Calculated properties

formula & functional & remark & result \\
\hline
amorphous Si$_{0.35}$Ti$_{0.07}$Te$_{0.58}$O$_{2}$ & r2SCAN+rVV10 & a learned potential made the glass & average BEC of O -2.02 e; average BEC of Si 3.72 e; average BEC of Te 4.20 e; average BEC of Ti 4.49 e \\
amorphous Hf$_{0.5}$Si$_{0.23}$Lu$_{0.14}$Al$_{0.13}$O$_{1.865}$ & r2SCAN+rVV10 & a learned potential made the glass & average BEC of Al 2.99 e; average BEC of Hf 4.72 e; average BEC of Lu 3.72 e; average BEC of O -2.19 e; average BEC of Si 3.46 e \\
amorphous Si$_{0.83}$Ba$_{0.17}$O$_{1.83}$ & r2SCAN+rVV10 & a learned potential made the glass & average BEC of Ba 2.56 e; average BEC of O -1.68 e; average BEC of Si 3.19 e \\
amorphous silicon yttrium boron oxynitride (Y/(Si+Y+B) = 0.28, B/(Si+Y+B) = 0.2, N/(N+O) = 0.48) & r2SCAN+rVV10 & a learned potential made the glass & average BEC of B 1.99 e; average BEC of N -2.32 e; average BEC of O -2.05 e; average BEC of Si 3.22 e; average BEC of Y 3.66 e \\
amorphous In$_{0.48}$Ga$_{0.32}$Sn$_{0.2}$O$_{1.6}$ & r2SCAN+rVV10 & a learned potential made the glass & average BEC of Ga 2.98 e; average BEC of In 3.31 e; average BEC of O -2.09 e; average BEC of Sn 4.01 e \\
amorphous Si$_{0.77}$Mg$_{0.23}$O$_{1.77}$ & r2SCAN+rVV10 & a learned potential made the glass & average BEC of Mg 1.97 e; average BEC of O -1.61 e; average BEC of Si 3.14 e \\
amorphous Zr$_{0.57}$Al$_{0.32}$Nb$_{0.11}$O$_{1.895}$ & r2SCAN+rVV10 & a learned potential made the glass & average BEC of Al 3.08 e; average BEC of Nb 5.56 e; average BEC of O -2.36 e; average BEC of Zr 5.04 e \\
amorphous Si$_{0.31}$As$_{0.19}$Te$_{0.13}$Se$_{0.37}$ & r2SCAN+rVV10 & a learned potential made the glass & average BEC of As -0.01 e; average BEC of Se -1.31 e; average BEC of Si 1.90 e; average BEC of Te -0.75 e \\
amorphous Ge$_{0.3}$Te$_{0.57}$Se$_{0.13}$ & r2SCAN+rVV10 & a learned potential made the glass & average BEC of Ge 2.19 e; average BEC of Se -1.89 e; average BEC of Te -0.72 e \\
amorphous Ge$_{0.37}$Si$_{0.18}$Se$_{0.45}$ & r2SCAN+rVV10 & a learned potential made the glass & average BEC of Ge 1.01 e; average BEC of Se -1.64 e; average BEC of Si 1.99 e \\
amorphous Ge$_{0.14}$Sb$_{0.23}$Se$_{0.63}$ & r2SCAN+rVV10 & a learned potential made the glass & average BEC of Ge 2.50 e; average BEC of Sb 2.88 e; average BEC of Se -1.60 e \\
amorphous Ge$_{0.15}$As$_{0.35}$Se$_{0.5}$ & r2SCAN+rVV10 & a learned potential made the glass & average BEC of As 0.83 e; average BEC of Ge 2.35 e; average BEC of Se -1.30 e \\
amorphous zirconium hafnium yttrium oxynitride (Hf/(Zr+Hf+Y) = 0.34, Y/(Zr+Hf+Y) = 0.21, N/(N+O) = 0.08) & r2SCAN+rVV10 & a learned potential made the glass & average BEC of Hf 4.90 e; average BEC of N -3.14 e; average BEC of O -2.57 e; average BEC of Y 3.98 e; average BEC of Zr 5.01 e \\
amorphous Ge$_{0.43}$Se$_{0.4}$S$_{0.17}$ & r2SCAN+rVV10 & a learned potential made the glass & average BEC of Ge 2.26 e; average BEC of S -1.94 e; average BEC of Se -1.61 e \\
amorphous Zr$_{0.51}$Bi$_{0.49}$O$_{1.755}$ & r2SCAN+rVV10 & a learned potential made the glass & average BEC of Bi 4.05 e; average BEC of O -2.63 e; average BEC of Zr 5.19 e \\
amorphous Zr$_{0.57}$Sc$_{0.35}$Sr$_{0.08}$O$_{1.745}$ & r2SCAN+rVV10 & a learned potential made the glass & average BEC of O -2.53 e; average BEC of Sc 3.79 e; average BEC of Sr 2.65 e; average BEC of Zr 5.04 e \\
amorphous silicon boron oxynitride (B/(Si+B) = 0.08, N/(N+O) = 0.91) & r2SCAN+rVV10 & a learned potential made the glass & average BEC of B 2.08 e; average BEC of N -2.40 e; average BEC of O -2.03 e; average BEC of Si 3.29 e \\
amorphous Ta$_{0.7}$Ti$_{0.3}$O$_{2.35}$ & r2SCAN+rVV10 & a learned potential made the glass & average BEC of O -2.55 e; average BEC of Ta 6.38 e; average BEC of Ti 5.11 e \\
amorphous As$_{0.24}$Te$_{0.37}$Se$_{0.39}$ & r2SCAN+rVV10 & a learned potential made the glass & average BEC of As 1.88 e; average BEC of Se -1.26 e; average BEC of Te 0.05 e \\
amorphous Ti$_{0.33}$Bi$_{0.31}$Ta$_{0.24}$La$_{0.12}$O$_{1.905}$ & r2SCAN+rVV10 & a learned potential made the glass & average BEC of Bi 4.41 e; average BEC of La 4.49 e; average BEC of O -2.62 e; average BEC of Ta 6.16 e; average BEC of Ti 4.96 e \\
amorphous Hf55Al45 oxynitride with 50% N & r2SCAN+rVV10 & a learned potential made the glass & average BEC of Al 2.85 e; average BEC of Hf 4.66 e; average BEC of N -2.95 e; average BEC of O -2.47 e \\
amorphous Ge30S50Te20 & r2SCAN+rVV10 & a learned potential made the glass & average BEC of Ge 2.57 e; average BEC of S -1.48 e; average BEC of Te -0.16 e \\
amorphous Al$_{0.54}$Y$_{0.24}$Si$_{0.17}$B$_{0.05}$O$_{1.585}$ & r2SCAN+rVV10 & a learned potential made the glass & average BEC of Al 2.76 e; average BEC of B 2.26 e; average BEC of O -1.90 e; average BEC of Si 3.14 e; average BEC of Y 3.64 e \\
amorphous Al$_{0.79}$Ti$_{0.14}$La$_{0.07}$O$_{1.57}$ & r2SCAN+rVV10 & a learned potential made the glass & average BEC of Al 2.86 e; average BEC of La 4.04 e; average BEC of O -2.00 e; average BEC of Ti 4.27 e \\
amorphous As37Ag5S58 & r2SCAN+rVV10 & a learned potential made the glass & average BEC of Ag 0.98 e; average BEC of As 2.00 e; average BEC of S -1.36 e \\
amorphous silicon yttrium oxynitride (Y/(Si+Y) = 0.37, N/(N+O) = 0.32) & r2SCAN+rVV10 & a learned potential made the glass & average BEC of N -2.39 e; average BEC of O -2.04 e; average BEC of Si 3.19 e; average BEC of Y 3.68 e \\
amorphous Ba$_{0.4}$Hf$_{0.3}$Zr$_{0.3}$O$_{1.6}$ & r2SCAN+rVV10 & a learned potential made the glass & average BEC of Ba 2.75 e; average BEC of Hf 4.54 e; average BEC of O -2.40 e; average BEC of Zr 4.62 e \\
amorphous Ta₂₀.₉Si₇Al₂.₄O₆₉.₇ & r2SCAN+rVV10 & a learned potential made the glass & average BEC of Al 3.21 e; average BEC of O -2.22 e; average BEC of Si 3.79 e; average BEC of Ta 5.78 e \\
amorphous As15Ge6S79 & r2SCAN+rVV10 & a learned potential made the glass & average BEC of As 1.74 e; average BEC of Ge 2.54 e; average BEC of S -0.53 e \\
amorphous aluminum barium silicon lanthanum oxynitride (Ba/(Al+Ba+Si+La) = 0.24, Si/(Al+Ba+Si+La) = 0.18, La/(Al+Ba+Si+La) = 0.08, N/(N+O) = 0.22) & r2SCAN+rVV10 & a learned potential made the glass & average BEC of Al 2.53 e; average BEC of Ba 2.66 e; average BEC of La 3.84 e; average BEC of N -2.31 e; average BEC of O -2.01 e; average BEC of Si 2.97 e \\
a-SiO$_{2}$–TiO$_{2}$ (92 mol% SiO$_{2}$, 8 mol% TiO$_{2}$) & r2SCAN+rVV10 & a learned potential made the glass & average BEC of O -1.65 e; average BEC of Si 3.28 e; average BEC of Ti 3.58 e \\
amorphous Sb$_{0.53}$Se$_{0.47}$ & r2SCAN+rVV10 & a learned potential made the glass & average BEC of Sb 2.21 e; average BEC of Se -2.49 e \\